## AuCu4Mg3Zn [Fmm2]
WC results
remark: doubtful: it includes the strain energy of another functional's geometry
energy of mixing from AuCu4Zn4 and AuCu4Mg4 in the I4/mmm structure: -10.95 meV/atom